Calculated properties

At the r2SCAN+SOC level, SbB2O4F (P32) shows a spin-splitting energy ΔE (VB) of 0.00 meV, a coefficient α of the SOC-induced valence-band spin splitting of 0.06 eV Å and a conduction-band spin splitting of 96 meV.
At the r2SCAN+SOC level, triclinic C16H13IN2O (P-1, No. 2) shows a spin-splitting energy ΔE (VB) of 0.00 meV, a coefficient α of the SOC-induced valence-band spin splitting of 0.00 eV Å, a conduction-band spin splitting of 0.00 meV and a conduction band spin splitting parameter αc of 0.00 eV Å.
According to r2SCAN+SOC, orthorhombic B3Na3O9Y2 (Amm2, No. 38) has a spin-splitting energy ΔE (VB) of 0.00 meV and a conduction-band spin splitting of 0.00 meV.
At the r2SCAN+SOC level, monoclinic ordered Hf0.5Zr0.5S2 (C2/m, No. 12) shows a spin-splitting energy ΔE (VB) of 0.00 meV, a coefficient α of the SOC-induced valence-band spin splitting of 0.00 eV Å, a conduction-band spin splitting of 0.00 meV and a conduction band spin splitting parameter αc of 0.00 eV Å.
According to r2SCAN+SOC, triclinic C20H15ClN2O (P-1, No. 2) has a spin-splitting energy ΔE (VB) of 0.00 meV, a coefficient α of the SOC-induced valence-band spin splitting of 0.00 eV Å, a conduction-band spin splitting of 0.00 meV and a conduction band spin splitting parameter αc of 0.00 eV Å.
According to r2SCAN+SOC, tetragonal MgS4SiTl2 (I-42m, No. 121) has a spin-splitting energy ΔE (VB) of 0.00 meV, a conduction-band spin splitting of 0.00 meV and a conduction band spin splitting parameter αc of 0.08 eV Å.
According to r2SCAN+SOC, Mg2GeO4 (Fd-3m) has a spin-splitting energy ΔE (VB) of 0.00 meV, a coefficient α of the SOC-induced valence-band spin splitting of 0.00 eV Å, a conduction-band spin splitting of 0.00 meV and a conduction band spin splitting parameter αc of 0.00 eV Å.
At the r2SCAN+SOC level, monoclinic CNTh (C2/m, No. 12) shows a spin-splitting energy ΔE (VB) of 0.00 meV, a coefficient α of the SOC-induced valence-band spin splitting of 0.00 eV Å, a conduction-band spin splitting of 0.00 meV and a conduction band spin splitting parameter αc of 0.00 eV Å.
According to r2SCAN+SOC, tetragonal GaN4PZn2 (I-4, No. 82) has a spin-splitting energy ΔE (VB) of 12 meV and a conduction-band spin splitting of 0.00 meV.
At the r2SCAN+SOC level, Sb2AsP (Cm) shows a spin-splitting energy ΔE (VB) of 37 meV and a conduction-band spin splitting of 8 meV.
At the r2SCAN+SOC level, ceria (CeO2) (Fm-3m) shows a spin-splitting energy ΔE (VB) of 0.00 meV, a coefficient α of the SOC-induced valence-band spin splitting of 0.00 eV Å, a conduction-band spin splitting of 0.00 meV and a conduction band spin splitting parameter αc of 0.00 eV Å.
At the r2SCAN+SOC level, TlSr2ScO5 (Ima2) shows a spin-splitting energy ΔE (VB) of 0.00 meV and a conduction-band spin splitting of 0.00 meV.
According to r2SCAN+SOC, hexagonal O9Sr3Te2 (P6_3/mmc, No. 194) has a spin-splitting energy ΔE (VB) of 0.00 meV, a coefficient α of the SOC-induced valence-band spin splitting of 0.00 eV Å, a conduction-band spin splitting of 0.00 meV and a conduction band spin splitting parameter αc of 0.00 eV Å.
At the r2SCAN+SOC level, Cs2TlSbBr6 (P21/c) shows a spin-splitting energy ΔE (VB) of 0.00 meV, a coefficient α of the SOC-induced valence-band spin splitting of 0.00 eV Å, a conduction-band spin splitting of 0.00 meV and a conduction band spin splitting parameter αc of 0.00 eV Å.
At the r2SCAN+SOC level, monoclinic F2HNO4S2 (P2_1, No. 4) shows a spin-splitting energy ΔE (VB) of 0.00 meV and a conduction-band spin splitting of 0.00 meV.
According to r2SCAN+SOC, cubic Br6Fr2InK (Fm-3m, No. 225) has a spin-splitting energy ΔE (VB) of 0.00 meV, a coefficient α of the SOC-induced valence-band spin splitting of 0.00 eV Å, a conduction-band spin splitting of 0.00 meV and a conduction band spin splitting parameter αc of 0.00 eV Å.